rev-vdW-DF2 run on TlI-type AgCl in Cmcm finished: unit cell volume = 160.8 Å³, number of formula units Z = 4
DFT (r2SCAN) run on CdZn2Te3 in I-4m2 finished: unit cell volume (Z = 2) = 368.4 Å³, volume per atom = 30.70 Å³
vdW-DF-cx run on SrS in P63/mmc finished: unit cell volume (4 atoms) = 110.0 Å³
SevenNet-l3i5 (machine-learned potential) run on ScPdSi in Pnma finished: unit cell volume = 200.1 Å³, number of atoms in the cell = 12
hybrid DFT (HSE06) run on CaSiF6 in R-3 finished: unit cell volume (hexagonal axes) = 364.1 Å³, number of formula units Z = 3
DFT-PBEsol run on AuAlO2 in R-3m finished: unit cell volume (hexagonal axes) = 132.8 Å³, number of atoms in the cell = 12
AM05 run on ordered Mg2AgIn0.5Ga0.5S4 in Amm2 finished: unit cell volume (32 atoms) = 738.5 Å³
DFT (r2SCAN) run on BaNbMo2Te3 in P2_1/m finished: unit cell volume = 381.1 Å³, number of formula units Z = 2, volume per atom = 27.22 Å³
DFT (r2SCAN) run on Ca4Pd4Si3 in C2/c finished: unit cell volume (Z = 4) = 874.3 Å³
DFT (r2SCAN) run on HfWSiGe in Pmmm finished: unit cell volume = 65.12 Å³, number of atoms in the cell = 4
EAM (force field) run on FePtNi4 in C2/m finished: unit cell volume (12 atoms) = 135.5 Å³, volume per atom = 11.29 Å³
r²SCAN+U run on BaCoSi2O6 in Cmme finished: unit cell volume (80 atoms) = 1143 Å³
r²SCAN+rVV10 run on YCu3Te3 in R-3 finished: unit cell volume (hexagonal axes, Z = 6) = 985.7 Å³
PET-OMat-S (machine-learned potential) run on InSn in I4_1/amd finished: unit cell volume = 222.6 Å³, number of formula units Z = 4
r²SCAN+rVV10 run on Ge3N2O3 in Cmcm finished: unit cell volume = 337.8 Å³, number of atoms in the cell = 32
MS2 run on ZrAgGe in P4/nmm finished: unit cell volume (Z = 2) = 108.0 Å³
DFT-PBE run on Li2Ce2Bi3 in R-3m finished: unit cell volume (hexagonal axes, Z = 3) = 635.7 Å³, volume per atom = 30.27 Å³
PET-OMAD-S (machine-learned potential) run on ordered Ba0.5Ca0.5As in P-6m2 finished: unit cell volume = 121.5 Å³, number of atoms in the cell = 4
r²SCAN+rVV10 run on MgCd2Te3 in Cc finished: unit cell volume = 820.8 Å³, number of atoms in the cell = 24
rev-vdW-DF2 run on TiHfB2 in Amm2 finished: unit cell volume = 93.90 Å³, number of formula units Z = 2
DFT (r2SCAN) run on DyScSb in P4/nmm finished: unit cell volume = 153.1 Å³, number of atoms in the cell = 6
DFT (r2SCAN) run on cerium monosulfide (CeS) in Fm-3m finished: unit cell volume = 195.9 Å³, number of atoms in the cell = 8
PET-MAD-S 1.6 (machine-learned potential) run on Cd3Hg2Se2Te3 in Cm finished: unit cell volume (20 atoms) = 656.8 Å³
r²SCAN+U+rVV10 run on CoMoSeO6 in P2_1 finished: unit cell volume = 219.8 Å³, number of atoms in the cell = 18
DFT-PBEsol run on YCuSe2 in C2/m finished: unit cell volume = 355.1 Å³, number of formula units Z = 4
SevenNet-0+D3(BJ) (machine-learned potential) run on spinel MgIn2O4 in Fd-3m finished: unit cell volume (56 atoms) = 729.7 Å³
DFT (r2SCAN) run on NaReO3 in R-3c finished: unit cell volume (hexagonal axes, Z = 6) = 336.3 Å³
Stillinger-Weber (force field) run on ordered Zn0.5Hg0.5S0.5Te0.5 in P3m1 finished: unit cell volume = 106.5 Å³, number of atoms in the cell = 4
GFN1-xTB (tight binding) run on Ge9Si in R3m finished: unit cell volume (hexagonal axes) = 724.0 Å³, number of formula units Z = 3
r²SCAN+U run on TiRuO4 in P-42_1m finished: unit cell volume (Z = 2) = 126.6 Å³, volume per atom = 10.55 Å³
PET-OMAD-S (machine-learned potential) run on SnCd2S3 in I4/mmm finished: unit cell volume = 251.0 Å³, number of formula units Z = 2
DFT (LDA) run on NaInS2 in R-3m finished: unit cell volume (hexagonal axes) = 242.2 Å³, number of atoms in the cell = 12, volume per atom = 20.18 Å³